Computed values

strontium lanthanum oxide (Sr₂La₂O₅) (P3̄m1) / r²SCAN / magnetic moment 0.00 μB/formula unit
copper oxide (Cu₁₃O₇) (C2/m) / r²SCAN+U+rVV10 (remark: the magnetic order is undecided) / magnetic moment 1.0 μB/formula unit
beryllium niobium nitride (Be₂NbN₃) (C2/c) / r²SCAN / magnetic moment 0.00 μB/formula unit
Li-Sn compound Li₂Sn (Fm3̄m) / PBE / magnetic moment 0.00 μB/formula unit